| Compound | Method | Shortest distance across [Å] | Interface dipole [eV] |
|---|---|---|---|
| Pm-3m ScRh3 (111) deposited on I4122 cadmium diarsenide (100) | r2SCAN+rVV10 | 2.35 | 0.689 |
| Fd-3m LaMg2 (110) deposited on Pm-3m RbHgF3 (110) | r2SCAN+rVV10 | 1.83 | -1.48 |